Simulation summary

crystal & symmetry & case & functional & remark & calculated band gap [eV] \\
\hline
As1 Ba2 Bi1 Sn1 & P2₁/m, No. 11 & - & hybrid DFT (HSE06) & - & 0.0 \\
Au3 O2 Rb9 & P3̄m1, No. 164 & - & DFT (r2SCAN) & - & 0.0 \\
HfTiSi2O8 & I-4m2 & - & DD-r2SCANH & - & 4.9 \\
C1 N3 Ti4 & Cmmm, No. 65 & - & hybrid DFT (HSE06) & - & 0.0 \\
Al2 S2 Se3 Zn2 & P3̄m1, No. 164 & - & rVV10 & - & 0.4 \\
Al1 C1 W2 & P6₃/mmc, No. 194 & - & HSE12s & - & 0.0 \\
Fe2 Li5 Mn3 N5 & Pmn2₁, No. 31 & - & DFT-LDA & - & 0.0 \\
Fe6GaCd & P4/mmm & - & hybrid DFT (HSE06) & doubtful: it relaxed to a cell whose proportions differ from the given one's by over 8% & 0.0 \\
Mg1 Ru1 Se4 & Pna2₁, No. 33 & - & DFT (r2SCAN) & - & 0.6 \\
Sn7Ir3O20 & Cmmm & - & hybrid DFT (HSE06) & - & 1.6 \\
Mn2 O7 Ta2 & C2/m, No. 12 & - & hybrid DFT (HSE06) & not the ground state & 4.0 \\
In3GeO6 & Cmc21 & - & hybrid DFT (HSE06) & - & 0.0 \\
Cl2 Hg1 S1 Sb2 Se1 & Cm, No. 8 & biaxially strained by -2% in the (100) plane & hybrid DFT (HSE06) & doubtful: two programs disagree under PBEsol & 1.6 \\
Ba7Sc3N2 & I4/mmm & - & DFT (r2SCAN) & - & 0.0 \\
Co1 Ni2 Si4 W2 & P3m1, No. 156 & - & SCAN & - & 0.0 \\
C₁₁H₈AgN₅O₃ & P1̄, No. 2 & - & hybrid DFT (HSE06) & - & 3.4 \\